Formula & Symmetry & Functional & Remark & Result \\
\hline
HgReF6 & R-3 & DFT (PBEsol) & other calculations of this phase find no net moment & magnetic moment per formula unit 1.00 μB \\
Ti$_7$N$_8$ & Fm-3m & r2SCAN meta-GGA & - & net moment 0.00 μB per formula unit \\
Sr$_2$LaSbO$_6$ & P2$_1$/c & r2SCAN meta-GGA & - & total spin moment 0.00 μB/formula unit \\
Y$_2$TeO$_6$ & P4$_2$/mnm & r2SCAN meta-GGA & - & magnetic moment 0.00 μB/formula unit \\
FePdCu$_2$ & I-4m2 & r2SCAN meta-GGA & another spin order may be lower & net magnetic moment 3.68 μB/formula unit \\
cementite (Fe3C) & Pnma & optB88-vdW & - & total spin moment 5.46 μB/formula unit \\
H$_4$MnO$_2$Br$_2$ & C2/m & DFT (PBEsol) & not the ground state & total spin moment 5.00 μB/formula unit \\
SrAg2In3 & C2/m & r2SCAN meta-GGA & - & net magnetic moment 0.00 μB per formula unit \\